Simulation summary

monoclinic Ga4Cu3 (space group C2/m) / r²SCAN / colour parameter L*: 88 / CIE 1976 a* coordinate: -1 / b* coordinate in CIELAB colour space: -3 / C*: 3
tetragonal Al2Y5As (space group I4/mcm) / r²SCAN / colour parameter L*: 74 / CIE 1976 a* coordinate: 0.00 / b* coordinate in CIELAB colour space: 8 / C*: 8